V3NbN4 (Pm-3m) by DFT-PBEsol → density of states within about 0.2 eV of the Fermi level 0.816 states/eV per atom
PbAl2Sb2O7 (R32) by DFT (r2SCAN) → density 5.24 g/cm³, energy above competing phases 40 meV/atom, cohesive energy 5.05 eV/atom
SrMg2N2 (P-3m1) by CHGNet 0.3.0+D3(BJ) (machine-learned potential) → volume 14.1 Å³/atom
InTaS3I (P-1) by r²SCAN+rVV10 → magnetic moment 0.00 μB/atom
La4BiSb3 (Pm-3m) by DFT-PBEsol → volume 33.9 Å³/atom
hexagonal trisodium antimonide by DFT-PBEsol → hole mass (harmonic mean over directions) 0.179 m_e, shear modulus (Hill average) 12.71 GPa, Young's modulus (Hill average) 31.60 GPa, elastic constant C11 43.31 GPa, elastic constant C12 15.51 GPa, elastic constant C13 4.67 GPa
Sm2Mg3Os (P4/mmm) by DFT (r2SCAN) → density 6.35 g/cm³, energy above competing phases 44 meV/atom, states at Fermi level 0.41 per eV per atom
In2Sb2Se3Te3 (Imm2), uniaxial [001] strain of -2% by PET-MAD-S 1.6 (machine-learned potential) → energy relative to the unstrained cell 1.327 meV/atom, uniaxial stress, positive in tension -0.734 GPa
MgTaAsS (P6_3mc), without spin polarization by DFT (r2SCAN) → density 7.43 g/cm³, cohesive energy 4.74 eV/atom
Cu3Zr5Te12 (P2/m) by DFT (r2SCAN) → density 6.02 g/cm³, energy above competing phases 18 meV/atom, cohesive energy 4.19 eV/atom, states at Fermi level 0.18 per eV per atom
YTi2Te4 (C2/m) by DFT (r2SCAN) → density 5.75 g/cm³, energy above competing phases 41 meV/atom, cohesive energy 4.34 eV/atom, states at Fermi level 0.33 per eV per atom
NbBeB4 (Cmmm) by DFT (r2SCAN) → formation energy -0.27 eV/atom
KMoO2N (Cm) by DFT (r2SCAN) → magnetic moment 0.00 μB/atom
AgNbMoO6 (Ima2) by r²SCAN with independent particles and HSE06's gap → electronic permittivity by independent particles 4.59, Abbe number 15.4, spread of the onset of absorption between polarisations 0.03 eV, absorption coefficient at 589 nm 0.00 per μm
Ca4Se3O (Pm-3m) by DFT-PBEsol → calculated band gap 1.86 eV
crystal of GaP with beryllium doping of 10^16.4 per cm³, thermally annealed at 350 °C following 480 °C growth at anion share 0.8 under hydrogen at 10^−3.5 bar by VASP (PBEsol) (remark: an upper limit) → log10 of the compensating charge per cm³ 12